## AgSb2Se4 (C2/m)
r2SCAN+rVV10 results
shear modulus: 16.3 GPa
Young's modulus: 43.7 GPa
Poisson ratio: 0.34
density: 6.16 g/cm³
hydrostatic bulk modulus: 42.5 GPa
universal anisotropy index: 1.1

## YCuO3 (Pbcm), conduction-band electrons
HSE06+SOC results
Seebeck coefficient at 900 K (doping 1e+18 per cm³): -854 μV/K
Seebeck coefficient at 900 K (doping 1e+19 per cm³): -656 μV/K
Seebeck coefficient at 900 K (doping 1e+20 per cm³): -458 μV/K
Seebeck coefficient at 900 K (doping 1e+21 per cm³): -262 μV/K

## Na2LiSb (P63/mmc)
r2SCAN+rVV10 results
gap slope with pressure: 120 meV/GPa
calculated gap slope with log volume: -2.95 eV
calculated least direct gap slope with log volume: -2.95 eV
hydrostatic bulk modulus: 24.6 GPa

## ZrOTe (P4/nmm), two-dimensional (2D) nanosheet, 2 ML
HSE06+D3 results
calculated band gap: 1.40 eV

## Cu3MoO6 (Ia-3)
r2SCAN+U results
calculated band gap: 1.61 eV

## Fe2Pt3Ni2 (Cm)
optPBE-vdW results
density of states within about 0.2 eV of the Fermi level: 1.059 states/eV per atom
spin polarisation near the Fermi level: -48.98 %
largest spin moment on one atom: 2.916 μB

## interface between NbSi2 and InGaP2 (110)
r2SCAN with HSE06 band edges results
remark: this method failed a lab check: a barrier's change between two contacts on one III–V crystal; this method failed a lab check: a barrier's change between two nitrides or other such compounds on Si or Ge
electron barrier: 0.85 eV
hole barrier: 0.88 eV

## orthorhombic TcP3 (100)/tetragonal MgF2 (110) interface
r2SCAN+rVV10 results
work of separation: 0.418 J/m²
shortest distance across: 2.24 Å
interface dipole: -0.00497 eV